{"compound": "monoclinic ordered W0.25Mo0.75", "space_group": "P2/m, No. 10", "method": "r2SCAN meta-GGA", "volume of the unit cell (4 atoms) [Å³]": 62.85, "volume per atom [Å³]": 15.71}
{"compound": "Y2LuAu5", "space_group": "Amm2", "method": "OFR2", "volume of the unit cell [Å³]": 339.7, "number of atoms in the cell": 16}
{"compound": "B2 LaMg", "method": "DFT (PBE)", "remark": "doubtful", "volume of the unit cell [Å³]": 62.35, "number of formula units Z": 1}
{"compound": "Sr3Te4", "space_group": "C2/m", "method": "r2SCAN+rVV10", "volume of the unit cell [Å³]": 532.7, "number of atoms in the cell": 14}
{"compound": "cubic FrCdCl3", "space_group": "Pm-3m, No. 221", "method": "r2SCAN meta-GGA", "volume of the unit cell (5 atoms) [Å³]": 147.6}
{"compound": "cubic GdPd3B", "space_group": "Pm-3m, No. 221", "method": "PET-OMat-S (machine-learned potential)", "volume of the unit cell [Å³]": 81.72, "number of atoms in the cell": 5}
{"compound": "rhombohedral ZrAg", "space_group": "R-3m, No. 166", "method": "MEAM (force field)", "volume of the unit cell (hexagonal axes, Z = 3) [Å³]": 122.1, "volume per atom [Å³]": 20.35}
{"compound": "monoclinic Ca2La2RhPt2", "space_group": "C2/m, No. 12", "method": "r2SCAN meta-GGA", "volume of the unit cell (14 atoms) [Å³]": 389.9}
{"compound": "triclinic Si39P2Se40S39", "space_group": "P1, No. 1", "method": "vdW-DF3-opt2", "volume of the unit cell [Å³]": 2932, "number of atoms in the cell": 120}
{"compound": "trigonal Pd3SeS3Te2", "space_group": "P3m1, No. 156", "method": "r2SCAN+D3(BJ)", "volume of the unit cell (9 atoms) [Å³]": 177.0}
{"compound": "tetragonal WNi2Al3", "space_group": "P4/mmm, No. 123", "method": "r2SCAN meta-GGA", "volume of the unit cell (Z = 1) [Å³]": 77.28}
{"compound": "RhV2O5", "space_group": "C2/c", "method": "r2SCAN+U", "volume of the unit cell [Å³]": 331.5, "number of atoms in the cell": 32}